r2SCAN shifted to the HSE06 gap predicts that monoclinic Li2ZrSn3S6 [C2/m] has a n (E ∥ b, λ = 589 nm) of 3.53, an index of refraction at 12° to the a-axis for a wavelength of 589 nm of 3.65 and a n at 589 nm along the indicatrix axis 28° from the crystallographic c axis of 4.65.
r2SCAN+rVV10 shifted to the HSE06 gap gives triclinic C11H13N5O6 [P-1] a RI at 589 nm (vibration direction 33° from b) of 1.63, an index of refraction at 15° to the a-axis for a wavelength of 589 nm of 1.79 and a n at 589 nm along the indicatrix axis 25° from the crystallographic c axis of 1.93.
r2SCAN+U shifted to the HSE06 gap predicts that trigonal Na2NiTeO6 [P-31c] has an ordinary index n_o at 589 nm (E ⊥ c) of 2.35 and a c-axis refractive index at 589 nm of 2.04.
r2SCAN+U shifted to the HSE06 gap predicts that PbCuCoF6 [C2/c] has a n at 589 nm along the indicatrix axis 44° from the crystallographic c axis of 1.61, an index of refraction at 46° to the a-axis for a wavelength of 589 nm of 1.64 and a n (E ∥ b, λ = 589 nm) of 1.65.
r2SCAN+rVV10 shifted to the HSE06 gap gives orthorhombic FrGd2CuS4 [Cmcm] a refractive index n_a at 589 nm of 2.62, a n (E ∥ b, λ = 589 nm) of 2.50 and a c-axis refractive index at 589 nm of 2.71.
r2SCAN shifted to the HSE06 gap predicts that monoclinic CaTa2O3(PO4)2 [C2/c] has a n (E ∥ b, λ = 589 nm) of 1.85, an index of refraction at 35° to the a-axis for a wavelength of 589 nm of 1.86 and a n at 589 nm along the indicatrix axis 31° from the crystallographic c axis of 1.88.
r2SCAN+rVV10 shifted to the HSE06 gap gives KTaOBr4 [C2] a n (E ∥ b, λ = 589 nm) of 2.06, a n at 589 nm along the indicatrix axis 27° from the crystallographic c axis of 2.23 and an index of refraction at 10° to the a-axis for a wavelength of 589 nm of 2.26.
r2SCAN+U shifted to the HSE06 gap predicts that orthorhombic KZnMoF6 [Imma] has a refractive index n_a at 589 nm of 1.51, a n (E ∥ b, λ = 589 nm) of 1.49 and a c-axis refractive index at 589 nm of 1.49.
r2SCAN shifted to the HSE06 gap predicts that trigonal CdSbAsO6 [P-31c] has an ordinary index n_o at 589 nm (E ⊥ c) of 1.96 and a c-axis refractive index at 589 nm of 1.90.
r2SCAN+rVV10 shifted to the HSE06 gap gives monoclinic RaSn3S4 [Pm] an index of refraction at 23° to the a-axis for a wavelength of 589 nm of 3.35, a n at 589 nm along the indicatrix axis 24° from the crystallographic c axis of 3.53 and a n (E ∥ b, λ = 589 nm) of 4.12.
r2SCAN shifted to the HSE06 gap gives monoclinic Na2Tl2OsO6 [C2/m] a c-axis refractive index at 589 nm of 0.75, a n (E ∥ b, λ = 589 nm) of 2.96 and a refractive index along a* (λ = 589 nm) of 2.74.
r2SCAN+U+rVV10 shifted to the HSE06 gap predicts that monoclinic NiAl2Cl8 [C2/c] has a refractive index along a* (λ = 589 nm) of 1.73, a n (E ∥ b, λ = 589 nm) of 1.75 and a c-axis refractive index at 589 nm of 1.76.
r2SCAN+rVV10 shifted to the HSE06 gap gives orthorhombic Al2Te5 [Cmc2_1] a refractive index n_a at 589 nm of 5.06, a n (E ∥ b, λ = 589 nm) of 3.22 and a c-axis refractive index at 589 nm of 3.84.
r2SCAN+rVV10 shifted to the HSE06 gap gives orthorhombic Cs2CuP [Cmcm] a refractive index n_a at 589 nm of 2.62, a n (E ∥ b, λ = 589 nm) of 3.14 and a c-axis refractive index at 589 nm of 3.46.
r2SCAN+U shifted to the HSE06 gap predicts that orthorhombic LiMnF4·H2O [Pnma] has a refractive index n_a at 589 nm of 1.57, a n (E ∥ b, λ = 589 nm) of 1.57 and a c-axis refractive index at 589 nm of 1.55.
r2SCAN shifted to the HSE06 gap predicts that orthorhombic Ca2MgMoN4 [Pmn2_1] has a refractive index n_a at 589 nm of 2.43, a n (E ∥ b, λ = 589 nm) of 2.40 and a c-axis refractive index at 589 nm of 2.38.